First-principles data

lutetium tantalate [Cmc2₁] | GGA-PBEsol (remark: without LO-TO splitting) | highest zone-center phonon: 912 cm-1
F₆FeGaIn [C2] | r2SCAN+U (remark: without LO-TO splitting) | highest zone-center phonon: 510 cm-1
Ga3BN3P [P3m1] | r2SCAN meta-GGA (remark: without LO-TO splitting) | highest zone-center phonon: 898 cm-1
CaLaRhCo [Amm2] | MACE-MPA-0 (machine-learned potential) (remark: doubtful: it relaxed to a cell whose proportions differ from the given one's by over 8%; without LO-TO splitting) | highest zone-center phonon: 226 cm-1
AgCa₂InTe₄ [I4̄2m] | PET-MAD-S 1.6+D3(BJ) (machine-learned potential) (remark: without LO-TO splitting) | highest zone-center phonon: 214 cm-1
tin sesquisulfide [P2₁/m] | r2SCAN+rVV10 (remark: without LO-TO splitting) | highest zone-center phonon: 313 cm-1
AlIn₃Sb₄ [Pm] | GGA-PBEsol (remark: without LO-TO splitting) | highest zone-center phonon: 295 cm-1
BaV4O6 [P4/mmm] | SevenNet-l3i5 (machine-learned potential) (remark: without LO-TO splitting) | highest zone-center phonon: 561 cm-1
NiS₄W [P2/c] | HSE06 hybrid DFT (remark: without LO-TO splitting) | highest zone-center phonon: 437 cm-1
Al₃GaO₄ [P1] | GGA-PBEsol (remark: without LO-TO splitting) | highest zone-center phonon: 732 cm-1
Mg₂NiSc₂ [I4/mmm], (001) plane strained biaxially by -2% | GGA-PBEsol (remark: without LO-TO splitting) | highest zone-center phonon: 269 cm-1
C₃₄H₄₂N₆NiS₄ [P1̄], at 3 GPa | r2SCAN+D3(BJ) (remark: without LO-TO splitting) | highest zone-center phonon: 3248 cm-1
Al₄PtSi [R3̄m] | PET-OMat-S (machine-learned potential) (remark: without LO-TO splitting) | highest zone-center phonon: 312 cm-1
Mg2ZrSnO6 [R3] | MACE-MPA-0 (machine-learned potential) (remark: without LO-TO splitting) | highest zone-center phonon: 693 cm-1
FrI₂K [R3̄m] | BEEF-vdW (remark: without LO-TO splitting) | highest zone-center phonon: 99 cm-1
Na2Lu2B2TeO10 [P21/c] | r2SCAN meta-GGA (remark: without LO-TO splitting) | highest zone-center phonon: 1379 cm-1